CaIn (Pm-3m, cubic) | ab initio molecular dynamics (r2SCAN, at a learned potential's melting point) | enthalpy of fusion from ab initio molecular dynamics: 36.2 kJ/mol | solid-to-liquid volumetric change at the melting point: 11.6 % | volume of the solid at the calculated melting point from ab initio molecular dynamics: 30.71 A^3/atom | AIMD liquid density at the calculated melting point: 3.75 g/cm³ | AIMD mean atomic diffusivity in the liquid at the calculated T_m: 1.7 10⁻⁵ cm²/s | DFT-MD melt DOS(E_F) at the computed melting point: 0.62 per eV and atom